Computed values

Na2AlGaTe4 (Pc); DFT (PBEsol); unit-cell volume 528.1 Å³; number of atoms in the cell 16